First-principles data

Formula & Symmetry & Method & Result \\
\hline
B20 MnSi & - & r2SCAN meta-GGA & conventional cell volume (8 atoms) 94.64 Å³ \\
HfRuGa & P-62m & DFT (PBEsol) & unit-cell volume (9 atoms) 142.2 Å³ \\
Hf3Ir3Co3Al2In & Imm2 & r2SCAN meta-GGA & cell volume 367.3 Å³; number of atoms in the cell 24 \\
InBiO2 & P63/mmc & DFT (PBE) & conventional cell volume 158.1 Å³; number of atoms in the cell 8 \\
MnFe5 & P2/m & MEAM (force field) & unit cell volume 70.87 Å³; number of formula units Z 1 \\
AgCuS & Cmcm & DFT (PBEsol) & conventional cell volume (12 atoms) 211.4 Å³ \\
Mg4LaZn & P4/mmm & HSE06 hybrid DFT & unit-cell volume (Z = 1) 143.1 Å³ \\
Hf3SnO8 & Amm2 & SevenNet-0 (machine-learned potential) & volume of the conventional unit cell (Z = 2) 275.8 Å³; volume per atom 11.49 Å³ \\
FeVO3(OH) & Cc & r2SCAN+U & volume of the conventional unit cell 255.6 Å³; number of atoms in the cell 28 \\
TiSi & Fm-3m & DFT (PBE) & cell volume V 132.2 Å³; number of formula units Z 4 \\
SnGe3 & R3m & DFT (PBEsol) & cell volume (hexagonal axes) 309.1 Å³; number of formula units Z 3 \\
sulvanite Cu3VS4 & - & r2SCAN+rVV10 & cell volume (Z = 1) 152.0 Å³ \\
Pb10Si6O21Cl2 & P63/m & r2SCAN+rVV10 & unit cell volume (Z = 2) 1226 Å³; volume per atom 15.72 Å³ \\
Sc3ZnAl2 & P4/mmm & HSEsol & unit cell volume 111.4 Å³; number of atoms in the cell 6 \\
Mg2CdZn3S6 & P3m1 & DFT-LDA & cell volume V 198.5 Å³; number of formula units Z 1; volume per atom 16.54 Å³ \\
LaY & R3m & PET-OMAD-S (machine-learned potential) & cell volume V (hexagonal axes) 586.4 Å³; number of formula units Z 9 \\